DFT results

| Formula | Space group | Functional | Result |
|---|---|---|---|
| PdH2Br6 | C2/c | r2SCAN+rVV10 shifted to the HSE06 gap | n(0) 2.52; high-frequency dielectric constant 6.37; refractive index n (λ = 589 nm) 4.09; birefringence Δn at long wavelengths 0.552; birefringence at 589 nm 2.293; direct absorption onset at α = 1 μm⁻¹ 1.93 eV |
| K2Al2Sb3 | P21/c | r2SCAN+rVV10 shifted to the HSE06 gap | n(0) 2.93; high-frequency dielectric constant 8.57; refractive index n (λ = 589 nm) 3.45; birefringence Δn at long wavelengths 0.327; birefringence at 589 nm 0.592; direct absorption onset at α = 1 μm⁻¹ 1.76 eV |
| La2MgS4 | Pnma | r2SCAN+rVV10 shifted to the HSE06 gap | n(0) 2.22; high-frequency dielectric constant 4.91; refractive index n (λ = 589 nm) 2.32; birefringence Δn at long wavelengths 0.046; birefringence at 589 nm 0.059; Abbe number 16 |
| AmReH9 | P6_3/mmc | r2SCAN shifted to the HSE06 gap | n(0) 2.44; high-frequency dielectric constant 5.97; refractive index n (λ = 589 nm) 2.08; birefringence Δn at long wavelengths 0.213; birefringence at 589 nm 0.718; direct absorption onset at α = 1 μm⁻¹ 1.35 eV |